Calculated properties

| formula | space group | method | lowest zone-centre optic mode frequency (negative when imaginary) [cm^-1] |
|---|---|---|---|
| ordered Cd0.875Hg0.125Se | #156 | Stillinger-Weber (force field) | 24.21 |